- SiO glass (atomic ratio Si:O = 33.3:66.7), Ag interstitial, ⟨…⟩ over sites: HSE06 (remark: this method missed its lab check; a learned potential made the glass; HSE06 spreads holes too much in silica) vertical (Franck–Condon) +2 → +1 transition level above the VBM 0.43 eV, vertical CTL (+2 → +1) depth from the CBM 7.07 eV, vertical (Franck–Condon) +1 → 0 transition level above the VBM 6.24 eV, vertical CTL (+1 → 0) depth from the CBM 1.25 eV, vertical (Franck–Condon) 0 → +1 transition level above the VBM 3.75 eV, vertical CTL (0 → +1) depth from the CBM 3.75 eV
- amorphous Al2O3, P on O's site, mean over sites: HSE06 (remark: this method missed its lab check; a learned potential made the glass; often inside a band) vertical (Franck–Condon) +1 → 0 transition level above the VBM 5.53 eV, vertical CTL (+1 → 0) depth from the CBM 0.02 eV
- AlSiO glass (atomic ratio Al:Si:O = 25:12.5:62.5), substitutional H on the O site, ⟨…⟩ over sites: HSE06 (remark: this method missed its lab check; a learned potential made the glass; HSE06 spreads holes too much in silica; only 3 of 6 sites gave a value; often inside a band) vertical (Franck–Condon) 0 → -1 transition level above the VBM 6.22 eV, vertical CTL (0 → -1) depth from the CBM -0.47 eV
- WO glass (atomic ratio W:O = 25:75), substitutional Zr on the W site, ⟨…⟩ over sites: HSE06 (remark: this method missed its lab check; a learned potential made the glass; only 3 of 6 sites gave a value) vertical (Franck–Condon) -2 → -1 transition level above the VBM 0.35 eV, vertical CTL (-2 → -1) depth from the CBM 3.45 eV